Computed values

r²SCAN gives Li13Si4 (Pbam) a modulus of rigidity (G) of 28.6 GPa, an E of 66.4 GPa, a Poisson's coefficient ν of 0.16, a theoretical density of 1.27 g cm⁻³, a K of 32.8 GPa and a universal anisotropy of 0.18. In the lab, it shows a density of 1.24 g/cm³.
r²SCAN predicts that Hf3IrN (Cmcm) has a modulus of rigidity (G) of 99.1 GPa, an E of 255 GPa, a Poisson's coefficient ν of 0.29, a theoretical density of 15.1 g cm⁻³, a K of 201 GPa and a universal anisotropy of 0.37.
r2SCAN+rVV10 gives Ba3Dy2Ag2O5Te2 (I4/mmm) a modulus of rigidity (G) of 35 GPa and an E of 91 GPa.
r²SCAN predicts that Ba2VN3 (Cmce) has a modulus of rigidity (G) of 33.5 GPa, an E of 88.3 GPa, a Poisson's coefficient ν of 0.32, a theoretical density of 5.51 g cm⁻³, a K of 80.0 GPa and a universal anisotropy of 1.2.
r²SCAN predicts that VO(AsO4) (Cc) has a modulus of rigidity (G) of 37.0 GPa, an E of 89.9 GPa, a Poisson's coefficient ν of 0.21, a theoretical density of 3.91 g cm⁻³, a K of 40.6 GPa and a universal anisotropy of 2.1.
r²SCAN predicts that Y4RhIn12 (Im-3m) has a modulus of rigidity (G) of 37.6 GPa, an E of 95.7 GPa, a Poisson's coefficient ν of 0.27, a theoretical density of 7.50 g cm⁻³, a K of 70.0 GPa and a universal anisotropy of 0.01.
r²SCAN gives Pd12Cu6Sb (R-3) a modulus of rigidity (G) of 44 GPa and an E of 121 GPa.
r²SCAN gives EuBS3O12 (C2/c) a modulus of rigidity (G) of 30.9 GPa, an E of 77.0 GPa, a Poisson's coefficient ν of 0.24, a theoretical density of 3.43 g cm⁻³, a K of 48.5 GPa and a universal anisotropy of 0.39.
r²SCAN gives Sr4H7 (P-43m) a modulus of rigidity (G) of 23 GPa and an E of 56 GPa.
r2SCAN+rVV10 gives SrBi5O9 (P1) a modulus of rigidity (G) of 23 GPa and an E of 61 GPa.
r²SCAN gives Ba3SeO6 (R-3) a modulus of rigidity (G) of 25.4 GPa, an E of 70.5 GPa, a Poisson's coefficient ν of 0.39, a theoretical density of 6.15 g cm⁻³, a K of 106 GPa and a universal anisotropy of 4.1.
r2SCAN+U gives TbNi(SO4)(OH)3 (Pnma) a modulus of rigidity (G) of 43.0 GPa, an E of 110 GPa, a Poisson's coefficient ν of 0.28, a theoretical density of 4.65 g cm⁻³, a K of 82.4 GPa and a universal anisotropy of 0.08.
r2SCAN+rVV10 gives C12H12Na2O14Rb2 (P-1) a modulus of rigidity (G) of 13.0 GPa, an E of 32.7 GPa, a Poisson's coefficient ν of 0.26, a theoretical density of 2.21 g cm⁻³, a K of 18.2 GPa and a universal anisotropy of 6.1.
r²SCAN predicts that Mg4Rh2In3 (C2/m) has a modulus of rigidity (G) of 32.5 GPa, an E of 84.4 GPa, a Poisson's coefficient ν of 0.30, a theoretical density of 6.09 g cm⁻³, a K of 64.5 GPa and a universal anisotropy of 1.3.
r²SCAN gives MnCr2Se3S (Cm) a modulus of rigidity (G) of 37.5 GPa, an E of 94.2 GPa, a Poisson's coefficient ν of 0.26, a theoretical density of 5.12 g cm⁻³, a K of 63.0 GPa and a universal anisotropy of 0.32.
r²SCAN predicts that orthorhombic CsClO4 has a modulus of rigidity (G) of 5.0 GPa, an E of 13.6 GPa, a Poisson's coefficient ν of 0.35, a theoretical density of 3.32 g cm⁻³, a K of 15.1 GPa and a universal anisotropy of 1.7. Experiment gives CsClO4 (Pnma) a density of 3.327 g/cm³ (orthorhombic, 277 K) and a bulk modulus of 15 GPa.
r2SCAN+rVV10 predicts that Li3Ti8Co3Ni6Sn8 (R3m) has a modulus of rigidity (G) of 68 GPa and an E of 175 GPa.
r²SCAN predicts that YMnPd6 (P4/mmm) has a modulus of rigidity (G) of 48.8 GPa, an E of 132 GPa, a Poisson's coefficient ν of 0.35, a theoretical density of 10.1 g cm⁻³, a K of 146 GPa and a universal anisotropy of 1.4.
r²SCAN predicts that LiSc2O3 (Cmmm) has a modulus of rigidity (G) of 119 GPa and an E of 292 GPa.
r²SCAN gives Y2Co2SnSiC (Cm) a modulus of rigidity (G) of 62.8 GPa, an E of 158 GPa, a Poisson's coefficient ν of 0.26, a theoretical density of 6.37 g cm⁻³, a K of 111 GPa and a universal anisotropy of 0.55.
r²SCAN predicts that NdGdO3 (Pna2_1) has a modulus of rigidity (G) of 58 GPa and an E of 153 GPa.
r²SCAN gives NaZnAl (Imma) a modulus of rigidity (G) of 32 GPa and an E of 79 GPa.
r2SCAN+rVV10 gives C14H11GdN2O11 (P-1) a modulus of rigidity (G) of 16.4 GPa, an E of 42.0 GPa, a Poisson's coefficient ν of 0.28, a theoretical density of 2.39 g cm⁻³, a K of 24.5 GPa and a universal anisotropy of 2.9.
r²SCAN predicts that Ce(SeO3)2 (P2_1/c) has a modulus of rigidity (G) of 26.5 GPa, an E of 66.2 GPa, a Poisson's coefficient ν of 0.25, a theoretical density of 4.90 g cm⁻³, a K of 39.3 GPa and a universal anisotropy of 1.0.